Calculated properties

When TiCo (Immm) is calculated with EAM (force field) (remark: doubtful: it relaxed to a cell whose proportions differ from the given one's by over 8%), the volume of the conventional unit cell (Z = 6) is 175.8 Å³.
When TiMoCo4 (#216) is calculated with EAM (force field), the volume of the conventional unit cell (Z = 4) is 313.9 Å³ and the volume per atom is 13.08 Å³.
We ran GGA-PBE on LiSbS2 (#123) and found that its cell volume is 80.72 Å³ and its number of atoms in the cell is 4.
When Ru2Si3 (#60) is calculated with r²SCAN+D4, the volume of the unit cell (Z = 8) is 544.4 Å³.
When Ca6SbP5 (#157) is calculated with BLYP, the volume of the unit cell is 324.9 Å³ and the number of formula units Z is 1.
When MgLi2SiSe4 (#121) is calculated with GGA-PBEsol, the volume of the unit cell is 369.0 Å³ and the number of formula units Z is 2.
When Co5NiGa6 (#65) is calculated with r2SCAN meta-GGA, the unit cell volume is 282.5 Å³ and the number of atoms in the cell is 24.
We ran WC on CsCl-type CsF (#221) and found that its unit-cell volume (2 atoms) is 45.86 Å³.
When ScSiGe (#63) is calculated with HSE06 hybrid DFT, the unit-cell volume (12 atoms) is 210.7 Å³.
We ran MACE-MPA-0 (machine-learned potential) on SnSi2GeO8 (C2) and found that its unit cell volume is 402.2 Å³, its number of atoms in the cell is 24 and its volume per atom is 16.76 Å³.
When Pt3AgCu4 (#10) is calculated with PET-OMat-S (machine-learned potential), the unit cell volume (8 atoms) is 112.6 Å³.
When Mg2FeGaMo2O8 (#51) is calculated with r²SCAN+U, the unit cell volume is 315.0 Å³ and the number of formula units Z is 2.
We ran r2SCAN meta-GGA on Hf3InN (Cmcm) and found that its conventional cell volume is 353.8 Å³ and its number of atoms in the cell is 20.
We ran r2SCAN meta-GGA on Zr4GeAs7 (Pm) and found that its cell volume V is 229.5 Å³, its number of atoms in the cell is 12 and its volume per atom is 19.13 Å³.
We ran PET-OMAD-S (machine-learned potential) on Ti2GeSi3 (#39) and found that its cell volume is 344.9 Å³ and its number of formula units Z is 4.
When NiPt (Pm) is calculated with r2SCAN meta-GGA, the conventional cell volume (48 atoms) is 637.0 Å³.
We ran GGA-PBE on LaYO3 (R3c) and found that its cell volume V (hexagonal axes, 30 atoms) is 480.0 Å³.
When Ba2AgAs (#225) is calculated with r²SCAN+rVV10, the volume of the unit cell (Z = 4) is 506.1 Å³.
We ran r2SCAN meta-GGA on ZrSb (Cmcm) and found that its conventional cell volume (24 atoms) is 570.1 Å³.
We ran SCAN+rVV10 on Ca2AlGaO5 (#8) and found that its conventional cell volume is 421.5 Å³, its number of formula units Z is 4 and its volume per atom is 11.71 Å³.
When SrCaTi2O6 (Amm2) is calculated with revPBE, the cell volume (20 atoms) is 247.7 Å³ and the volume per atom is 12.39 Å³.
When RbLiCdTe2 (I-4m2) is calculated with GGA-PBEsol, the volume of the conventional unit cell (Z = 2) is 312.1 Å³ and the volume per atom is 31.21 Å³.
We ran r2SCAN meta-GGA on Lu2FeZnO6 (#148) (remark: doubtful) and found that its volume of the unit cell (hexagonal axes, Z = 3) is 333.6 Å³.
We ran HSE06 hybrid DFT on Li2SnF6 (#150) and found that its volume of the unit cell is 315.4 Å³, its number of atoms in the cell is 27 and its volume per atom is 11.68 Å³.
We ran r2SCAN meta-GGA on Y4TlS2 (#63) and found that its cell volume (Z = 4) is 703.4 Å³.
We ran GGA-PBE on NbMoN2 (#164) and found that its unit-cell volume is 41.90 Å³, its number of formula units Z is 1 and its volume per atom is 10.47 Å³.
We ran GGA-PBEsol on LaIrGa5 (P4/mmm) and found that its volume of the conventional unit cell is 133.2 Å³ and its number of formula units Z is 1.
When Cs2AsPS6 (#44) is calculated with HSE06 hybrid DFT, the cell volume (20 atoms) is 674.1 Å³.
We ran GGA-PBE on cotunnite-type BaF2 and found that its cell volume V is 218.2 Å³, its number of atoms in the cell is 12 and its volume per atom is 18.19 Å³.
We ran PET-OMAD-S (machine-learned potential) on BeCu2SiTe4 (I-42m) and found that its cell volume is 394.7 Å³ and its number of formula units Z is 2.
When CaMgP2 (#166) is calculated with r2SCAN meta-GGA, the conventional cell volume (hexagonal axes, Z = 3) is 247.8 Å³.
We ran HSE06+D3 on Li2GeO3 (#36) and found that its conventional cell volume (Z = 4) is 244.3 Å³.